Ga2SnGeS6 [Fdd2, No. 43] | revPBE+D3 (remark: D3 may have made this false; it relaxed far from the starting structure) | cell volume (160 atoms): 3683 Å³ | volume per atom: 23.02 Å³
C15 HfZn2 [Fd-3m, No. 227] | r²SCAN | cell volume V (Z = 8): 387.3 Å³
Rb2Sn2O3 [R-3m, No. 166] | MACE-MPA-0 (machine-learned potential) | conventional cell volume (hexagonal axes): 533.0 Å³ | number of atoms in the cell: 21
MgZnS2 [Cc, No. 9] | PET-OMAD-S (machine-learned potential) | unit cell volume (32 atoms): 666.8 Å³ | volume per atom: 20.84 Å³
FeNiAs [P-62m] | LDA | unit cell volume (Z = 3): 104.5 Å³
PtTa4C4Sn [P3m1, No. 156] | PET-OMat-S (machine-learned potential) | conventional cell volume (10 atoms): 160.2 Å³ | volume per atom: 16.02 Å³
Ru3CuPtNi7 [Pmmm, No. 47] | HSE | unit cell volume: 140.8 Å³ | number of formula units Z: 1 | volume per atom: 11.73 Å³
LaBi2O4Cl [P4/mmm, No. 123] | r²SCAN+rVV10 | cell volume (8 atoms): 140.6 Å³